Calculated properties

## Mg₂BaSi₂O₇ (C2/c)
DFT-r2SCAN results
share of the positive part of the expansion at 300 K that modes with a negative Grüneisen parameter cancel, by r2SCAN: 0.00 %
mean linear thermal expansion at 300 K in the full quasi-harmonic approximation by r2SCAN: 11.9 10⁻⁶/K
highest thermal expansion in any direction at 300 K by r2SCAN: 13.8 10⁻⁶/K
lowest thermal expansion in any direction at 300 K by r2SCAN: 6.6 10⁻⁶/K
thermal expansion along the least expanding axis at 300 K by r2SCAN: 6.6 10⁻⁶/K
spread of the thermal expansion among the three axes at 300 K by r2SCAN: 7.3 10⁻⁶/K